## Gd2Co7B3 (space group P6/mmm)
DFT-r2SCAN results
electrons per atom (filled shells, Gd 5d): 2.4
band centre from the Fermi level (filled shells, Gd 5d): -2.93 eV
electrons per atom (filled shells, Gd 4f): 7.1
band centre from the Fermi level (filled shells, Gd 4f): -4.60 eV
electrons per atom (filled shells, Co 3d): 7.8
band centre from the Fermi level (filled shells, Co 3d): -2.41 eV

## Zr₄NiCu (space group I422), (301) facet, treated as non-magnetic
DFT-r2SCAN results
surface energy: 1.94 J/m²

## ilmenite-type MgGeO₃, -3% axial strain in the [0001] direction
DFT-PBEsol results
lowest optical phonon at the zone centre (negative if imaginary): 202.9 cm⁻¹
mean electronic relative permittivity: 3.690
long-wavelength refractive index (mean over directions): 1.921
birefringence (extraordinary less ordinary index): -0.107
lab value: unstrained MgGeO3 (phase not stated): refractive index 1.759 (at 589 nm, greatest principal value)

## La₂Rh₄AuSn₃ (space group P4̄m2)
DFT-r2SCAN results
plasma frequency: 3.41 eV
rms Fermi velocity: 4.37 ×10⁵ m/s
resistivity times mean free path: 19.5 ×10⁻¹⁶ Ω m²
lowest plasma frequency: 2.31 eV
highest plasma frequency: 3.84 eV
resistivity times mean free path along best axis: 15.5 ×10⁻¹⁶ Ω m²

## Rb2BaPt2(CN)8 (space group P4/mmm)
DFT-r2SCAN results
electron mass (in the ab plane): 1.1 m_e
electron mass (along c): 0.24 m_e

## AgZn₂GaS₄ (space group I4̄2m)
r²SCAN+U, scaled to measurement results
energy of Mn²⁺'s emission from r2SCAN+U: 2.01 eV

## Li2Al2SeTe3 (space group C2)
DFT-HSE06 results
highest zone-centre vibration of the computed cell: 359.5 cm⁻¹

## KBC₆H₂ (space group C2/m)
DFT-HSE06 results
theoretical band gap: 1.26 eV

## trirutile-type Al₂TeO₆
DFT-r2SCAN results
formation energy: -2.38 eV per atom

## CaNbF₇ (space group P2₁/m), 300 K
DFT-r2SCAN results
median free path (heat carriers): 1.8 nm
median speed (heat carriers): 2.3 km/s
median lifetime (heat carriers): 0.89 ps

## orthorhombic calcium orthostannate (111)/orthorhombic SrN₆(113) junction
r²SCAN+rVV10 results
work of separation: 0.84 J/m²
shortest distance across: 2.41 Å
interface dipole: -0.39 eV

## Er(SeO₃)Cl (space group Pnma)
DFT-r2SCAN results
bulk modulus: 46 GPa

## NbS2H (space group R3m), sheet, 1 layer
DFT (LDA) results
cleavage energy: 0.30 J/m²

## Ba₄AuTe₃ (space group Pmmm)
r²SCAN+rVV10 results
net magnetic moment: 0.10 μB per atom

## zirconium(0001)–tin disulfide monolayer interface
r²SCAN+rVV10 results
remark: the sheet didn't stay whole
unrelaxed work of separation: 8.206 J/m²
spacing: 1.681 Å
work function of the contact: 4.370 eV
change of vacuum level on adding the sheet: 1.833 eV

## Sc2Se3 (space group C2/m), (131) surface, ending in Sc2Se3 over Sc2Se3, from the bulk band edges
DFT-HSE06 results
surface electron affinity: 4.25 eV

## Dy3AgGeS7 (space group P63), Ag vacancy, in the growth that favours it most
r²SCAN with HSE06 band edges results
formation energy with Fermi level in mid gap: -0.42 eV

## Mg₁₄SnSb (space group P6̄m2)
DFT-r2SCAN results
shear modulus: 19.5 GPa
Young's modulus: 50.9 GPa
Poisson ratio: 0.30
density: 2.67 g/cm³
hydrostatic bulk modulus: 43.2 GPa
universal anisotropy index: 0.33

## hexagonal chromium aluminum carbide (101̄0)/orthorhombic zinc orthostannate (100) [spinel (110)] junction
r²SCAN+rVV10 results
remark: this method failed a lab check: work of separation
work of separation: 1.75 J/m²

## YBiCoO₆ (space group P1̄)
r²SCAN+U+rVV10 results
theoretical band gap: 0.11 eV

## Zr₆FeGa₂ (space group P6̄2m), neutral nitrogen interstitial defect (Nᵢ), 27-atom supercell
DFT-r2SCAN results
density of states within about 0.4 eV of the Fermi level: 0.904 states/eV per atom

## Cu₂PdO₄ (space group P1̄)
DFT-r2SCAN results
mean phonon frequency (Cu): 206 cm-1
mean phonon frequency (Pd): 241 cm-1
mean phonon frequency (O): 437 cm-1

## V₂Fe₃Pt₄ (space group C2/m)
DFT-r2SCAN results
bulk modulus: 203 GPa

## Ag₂Zn₂TeO₆ (space group C2/m), at 4 GPa
MACE-MPA-0+D3(BJ) (machine-learned potential) results
lowest optical phonon at the zone centre (negative if imaginary): 34.37 cm⁻¹